compound & symmetry & functional & magnetic moment [μB/formula unit] \\
\hline
MnPtS$_{4}$ & P-1 & rVV10 & 0.00 \\